First-principles data

r²SCAN run on tetragonal IrBaSbF (P4/mmm) finished: density = 8.58 g/cm3, E_hull (compound itself excluded from the hull) = 30 meV/atom, cohesive energy of the solid = 5.08 eV per atom, electronic density of states at the Fermi level N(EF) = 0.32 per eV per atom
PBEsol with the coupling to phonons run on cubic TcSi (Pm3̄m) finished: Sommerfeld coefficient = 5.47 mJ/(mol K²)
G0W0 from r2SCAN (with r2SCAN's spin-orbit coupling added) run on rhombohedral barium orthotellurate (Ba₃TeO₆) (R3̄) finished: smallest direct bandgap in single-shot GW (G₀W₀) with spin–orbit effects = 6.18 eV, computed direct QP gap minus fundamental QP gap (G_0W_0, SOC included) = 0.31 eV
WC run on wurtzite indium nitride (P6₃mc) finished: computed width of the largest electronic gap close to EF = 0.203 eV, computed E_LUMO − E_HOMO = 0.000 eV [measured: band gap = 0.7 eV (300 K, direct)]
r²SCAN run on Cs4NaI3 (Pm-3m) finished: density = 3.07 g/cm3, cohesive energy of the solid = 2.20 eV per atom
rev-vdW-DF2 run on monoclinic PdSeS (P2₁/c) finished: formation enthalpy = -0.27 eV per atom
r2SCAN+rVV10 run on orthorhombic BiSrO₂Br (Cmcm) finished: orientation-averaged dn/dp = 16.68 10⁻³ per GPa, max. stress optical coefficient (SOC) = 8.4 per TPa, max. AOFM for longitudinal acoustic waves = 22 10⁻¹⁵ s³/kg, maximum Brillouin figure of merit n⁷p²/(ρv) = 340.7 10⁻⁹ m² s/kg
PET-OMAD run on SrTlIn (P63mc) finished: isochoric thermal pressure coefficient γV (ML potential, 300 K) = 2.45 MPa/K
Boltzmann equation in PET-MAD, on a structure that the potential relaxed and DFT didn't run on monoclinic GaB₂P₃O₁₂ (C2), temperature: 300 finished: average phonon thermal conductivity at room temperature from Boltzmann transport with an ML potential = 11.45 W/m-K, maximum directional lattice thermal conductivity κ_lat at room temperature (BTE with MLIP force constants) = 14.51 W/m-K, Boltzmann-transport lattice thermal conductivity κl along the poorest-conducting direction at room temperature from a machine-learned force field = 9.86 W/m-K, highest-to-lowest directional ratio of lattice thermal conductivity κl at room temperature obtained by solving the BTE with a machine learning potential (MLP) = 1.47, directionally averaged lattice thermal conductivity κL of the isotopically pure crystal at room temperature from the phonon BTE with an ML potential = 11.51 W/m-K, average phonon linewidth as a percentage of frequency at room temperature from a BTE calculation with a machine learning potential (MLP) = 1.1 %
PBEsol run on hexagonal Co₂ThH₆ (P6/mmm) finished: computed bandgap energy = 0.00 eV
MACE-MPA-0 (machine-learned potential) run on tetragonal In₂Cu (I4/mcm), constrained to the AgIn₂ lattice (remark: without LO-TO splitting) finished: highest-frequency Γ mode without LO–TO splitting = 92 cm-1
r2SCAN+rVV10 run on RuPSe (P21/c) finished: density = 7.17 g/cm3, E_hull (compound itself excluded from the hull) = 154 meV/atom, cohesive energy of the solid = 4.87 eV per atom [measured: density = 7.14 g/cm³ (arsenopyrite type, 298 K, X-ray density)]